Nb3MnTe6 (P6_322, #182); r2SCAN+rVV10; formation energy from the elements: -0.56 eV/atom
FrAt2 (C2/m, #12); r2SCAN+rVV10; mean Bader charge on francium atoms: 0.81 e; mean Bader charge on astatine atoms: -0.41 e